DFT results

Formula & Symmetry & Case & Theory & Remark & Lowest zone-center optical phonon frequency (negative if imaginary) [1/cm] \\
\hline
TaSi & Pnma & +1% uniaxial deformation along [001], cell otherwise fixed & SevenNet-0 (machine-learned potential) & - & 40.45 \\
GaAl$_{3}$InCuO$_{8}$ & R3m & -0.5% (0001) biaxial strain & DFT-r2SCAN & - & 87.97 \\
AgNa$_{2}$RbO$_{2}$ & Pnnm & - & DFT-HSE06 & - & 43.01 \\
VGeP & P4/nmm & constrained to the TaGeP lattice & PET-MAD-S 1.6 (machine-learned potential) & - & 79.65 \\
InAl$_{2}$Y$_{6}$Cd$_{3}$ & Immm & - & DFT-PBEsol & - & 34.60 \\
H$_{3}$OI & R3m & constrained to the H$_{3}$OBr lattice & DFT (LDA) & doubtful: it relaxed to a cell whose proportions differ from the given one's by over 8% & 219.7 \\
Cs2CoS2F & P-3m1 & +2.25% uniaxial strain along [0001] & DFT-PBEsol & - & 46.27 \\
Cd3S2Se & Immm & at 1.5 GPa & DFT-PBEsol & - & 57.51 \\
CsMg4PAs2 & P4/mmm & at 4.5 GPa & DFT (LDA) & - & 72.96 \\
AlNiRuSc & F$\bar{4}$3m & - & DFT (LDA) & - & 199.6 \\
InGa2B2As5 & R3m & at 1.5 GPa & DFT-r2SCAN & - & 37.15 \\
TaTi2Mo5 & I4/mmm & - & DFT-PBEsol & - & 130.5 \\